compound  theory  unit cell volume [Å³]  number of atoms in the cell
L12 PdPt3  MACE-MPA-0 (machine-learned potential)  62.15  4
elpasolite Na2LiAlH6  PET-OMAD-S (machine-learned potential)  387.3  40